Computed values

MACE-MPA-0 (machine-learned potential) run on RuNi2Si6 (space group P-3m1, no. 164) finished: conventional cell volume = 126.2 Å³, number of atoms in the cell = 9
r²SCAN+rVV10 run on HfSnPt2Se8 (space group P2/m) finished: cell volume = 285.8 Å³, number of formula units Z = 1, volume per atom = 23.82 Å³
r²SCAN run on Ga2HfO3 (space group C2/m, no. 12) finished: unit cell volume = 431.3 Å³, number of formula units Z = 4
GGA-PBE run on CrMn4Co10Si5 (space group R-3m, no. 166) finished: cell volume (hexagonal axes) = 668.4 Å³, number of formula units Z = 3, volume per atom = 11.14 Å³
GGA-PBEsol run on InGa3N3As (space group P3m1, no. 156) finished: volume of the conventional unit cell (Z = 1) = 118.8 Å³
r²SCAN run on WCo6Pt (space group Amm2, no. 38) finished: unit cell volume (Z = 2) = 189.6 Å³, volume per atom = 11.85 Å³
GGA-PBEsol run on LaCo2Ge2 (space group I4/mmm, no. 139) finished: unit-cell volume = 165.4 Å³, number of atoms in the cell = 10
vdW-DF-cx run on AgAlSeS (space group I2_12_12_1, no. 24) finished: cell volume V (16 atoms) = 366.4 Å³
r²SCAN run on Sc3SiSe2 (space group Immm) finished: volume of the unit cell = 246.0 Å³, number of atoms in the cell = 12
HSE run on YSb(PO4)2 (space group I-4m2, no. 119) finished: conventional cell volume (Z = 2) = 293.8 Å³, volume per atom = 12.24 Å³
PBEsol+U run on GdNiAs (space group P6_3/mmc, no. 194) finished: unit cell volume = 109.0 Å³, number of atoms in the cell = 6
r²SCAN run on Pt3Si (space group I4/mcm, no. 140) finished: unit cell volume (16 atoms) = 235.7 Å³